When MgNi2O4 in P-1, #2 is calculated with r²SCAN+U, the conventional cell volume (Z = 2) is 137.9 Å³. We ran PET-OMAD-S (machine-learned potential) on YAl2 in Fd-3m and found that its conventional cell volume is 474.5 Å³ and its number of atoms in the cell is 24. When Rb2MnF6 in P63mc is calculated with r²SCAN+U, the conventional cell volume (18 atoms) is 290.3 Å³ and the volume per atom is 16.13 Å³. We ran r²SCAN on wurtzite CuI and found that its conventional cell volume (Z = 2) is 109.3 Å³.